According to DFT (r2SCAN), Ca3Mg4Sc in P4/mmm, No. 123 has a unit-cell volume (Z = 1) of 232.5 Å³.
At the PET-MAD-S 1.6 (machine-learned potential) level, YSc2AlN4 in C2/m, No. 12 shows a unit cell volume of 184.4 Å³, a number of formula units Z of 2 and a volume per atom of 11.53 Å³.
At the DFT (PBEsol) level, Sc3Ta2N5O2 in I4/mmm, No. 139 shows a volume of the conventional unit cell of 297.2 Å³ and a number of atoms in the cell of 24.
At the MS-B86bl level, AgZnVO4 in I-4, No. 82 shows a conventional cell volume (Z = 2) of 223.9 Å³.
According to DFT (PBEsol), Cr2Co8In5Ga in I4/mmm has a cell volume of 425.3 Å³ and a number of formula units Z of 2.
At the DFT (PBEsol) level, Co2WSi2 in I4/mmm, No. 139 shows a unit cell volume (Z = 2) of 120.8 Å³.
At the r2SCAN+rVV10 level, GdBi17Te17Se18S in P1 shows a conventional cell volume (54 atoms) of 1698 Å³.
At the DFT (r2SCAN) level, B2Te3S6 in R-3c, No. 167 shows a volume of the conventional unit cell (hexagonal axes, 66 atoms) of 2011 Å³.
According to r2SCANh, Cd4ZnSeTe4 in R3m, No. 160 has a conventional cell volume (hexagonal axes) of 972.3 Å³, a number of formula units Z of 3 and a volume per atom of 32.41 Å³.
At the PET-MAD-S 1.6 (machine-learned potential) level, TiAlCu6 in Pmm2, No. 25 shows a unit-cell volume of 98.63 Å³, a number of formula units Z of 1 and a volume per atom of 12.33 Å³.
At the DFT (r2SCAN) level, GaAlO3 in R3c, No. 161 shows a volume of the conventional unit cell (hexagonal axes, 30 atoms) of 271.2 Å³.
According to B3LYP, PtHg2 in P4/mmm, No. 123 has a volume of the unit cell of 71.88 Å³ and a number of atoms in the cell of 3.